Calculated properties

When Sc2Zr2BiSb (space group I4mm) is calculated with r2SCAN, the lightness (L*) is 70, the colour parameter a* is 7, the b* value is -1 and the CIELAB chroma is 7.
When Pd3CuS (space group P21) is calculated with r2SCAN, the lightness (L*) is 81, the colour parameter a* is -1, the b* value is 6 and the CIELAB chroma is 6.
We ran r2SCAN on Y3Pd5Ag (space group P63/mcm) and found that its lightness (L*) is 69, its colour parameter a* is 7, its b* value is 0.00 and its CIELAB chroma is 7.
When PtIr2Te6 (space group C2/m) is calculated with r2SCAN+rVV10, the lightness (L*) is 76, the colour parameter a* is -1, the b* value is -4 and the CIELAB chroma is 4.
We ran r2SCAN on Sr2CaPd8Pt (space group R-3m) and found that its lightness (L*) is 80, its colour parameter a* is 0.00, its b* value is 5 and its CIELAB chroma is 5.
When YPt7Sb2 (space group I4/mmm) is calculated with r2SCAN, the lightness (L*) is 81, the colour parameter a* is 0.00, the b* value is 3 and the CIELAB chroma is 3.
We ran r2SCAN on Ba2Ir3 (space group Cmce) and found that its lightness (L*) is 78, its colour parameter a* is 0.00, its b* value is 0.00 and its CIELAB chroma is 0.00.
When ScTiSnN (space group P63mc) is calculated with r2SCAN, the lightness (L*) is 76, the colour parameter a* is 0.00, the b* value is 1 and the CIELAB chroma is 1.
We ran r2SCAN on Sc2NiP (space group Amm2) and found that its lightness (L*) is 75, its colour parameter a* is -2, its b* value is 1 and its CIELAB chroma is 2.
When CaPd2Zn2 (space group I4/mmm) is calculated with r2SCAN, the lightness (L*) is 85, the colour parameter a* is 0.00, the b* value is 10 and the CIELAB chroma is 10.
We ran r2SCAN on Mg8Ir2Bi3 (space group Cmmm) and found that its lightness (L*) is 79, its colour parameter a* is 1, its b* value is 8 and its CIELAB chroma is 8.
We ran r2SCAN on Rh5Ge7 (space group I4mm) and found that its lightness (L*) is 77, its colour parameter a* is -2, its b* value is 3 and its CIELAB chroma is 4.
We ran r2SCAN on Y2ScAlN (space group P4/mmm) and found that its lightness (L*) is 78, its colour parameter a* is 0.00, its b* value is 3 and its CIELAB chroma is 3.
We ran r2SCAN on LaSi2 (lanthanum disilicide) (space group P6/mmm) and found that its lightness (L*) is 82, its colour parameter a* is -1, its b* value is 5 and its CIELAB chroma is 5.
When Ti2Mn3Al (space group P4/mmm) is calculated with r2SCAN, the lightness (L*) is 74, the colour parameter a* is 2, the b* value is 2 and the CIELAB chroma is 3.
When TmB2C2 (space group P4/mbm) is calculated with r2SCAN, the lightness (L*) is 63, the colour parameter a* is 16, the b* value is 15 and the CIELAB chroma is 22.
We ran r2SCAN on YMg3Cu8 (space group R3m) and found that its lightness (L*) is 86, its colour parameter a* is 0.00, its b* value is 13 and its CIELAB chroma is 13.
When CrPd2Ag (space group P4/mmm) is calculated with r2SCAN, the lightness (L*) is 79, the colour parameter a* is 5, the b* value is 4 and the CIELAB chroma is 7.
When LaNiAs2 (space group Cmcm) is calculated with r2SCAN, the lightness (L*) is 76, the colour parameter a* is 0.00, the b* value is 4 and the CIELAB chroma is 4.
We ran r2SCAN on BaAgSi2 (space group Cmcm) and found that its lightness (L*) is 70, its colour parameter a* is 3, its b* value is -1 and its CIELAB chroma is 3.
When Mo2SiP (space group Imm2) is calculated with r2SCAN, the lightness (L*) is 74, the colour parameter a* is 1, the b* value is -5 and the CIELAB chroma is 5.
We ran r2SCAN on CaLaZnSn (space group F-43m) and found that its lightness (L*) is 78, its colour parameter a* is -4, its b* value is -10 and its CIELAB chroma is 11.
When La6ON5 (space group C2/m) is calculated with r2SCAN, the lightness (L*) is 51, the colour parameter a* is -1, the b* value is 0.00 and the CIELAB chroma is 1.
When Ba4SnP (space group P4/mmm) is calculated with r2SCAN, the lightness (L*) is 64, the colour parameter a* is 1, the b* value is -4 and the CIELAB chroma is 4.
We ran r2SCAN on Ba2CaMg9 (space group R-3m) and found that its lightness (L*) is 85, its colour parameter a* is 1, its b* value is 0.00 and its CIELAB chroma is 1.
We ran r2SCAN on Ni8GaP2 (space group P-1) and found that its lightness (L*) is 77, its colour parameter a* is 1, its b* value is 4 and its CIELAB chroma is 4.
When PdPt3 (space group Cmmm) is calculated with r2SCAN, the lightness (L*) is 90, the colour parameter a* is 0.00, the b* value is 4 and the CIELAB chroma is 4.
When Ca3ZnGa (space group Cmcm) is calculated with r2SCAN, the lightness (L*) is 82, the colour parameter a* is 2, the b* value is 10 and the CIELAB chroma is 10.
When ordered BaGa1.5Al2.5 (space group Ibam) is calculated with r2SCAN, the lightness (L*) is 82, the colour parameter a* is -2, the b* value is -3 and the CIELAB chroma is 3.
When SnSbF6 (space group Fm-3m) is calculated with r2SCAN, the lightness (L*) is 26, the colour parameter a* is -16, the b* value is -4 and the CIELAB chroma is 16.
When Y8ZnTe4S3 (space group R-3m) is calculated with r2SCAN+rVV10, the lightness (L*) is 64, the colour parameter a* is 2, the b* value is 10 and the CIELAB chroma is 10.
When Mo6GaGe (space group Pm-3) is calculated with r2SCAN, the lightness (L*) is 81, the colour parameter a* is -1, the b* value is 0.00 and the CIELAB chroma is 1.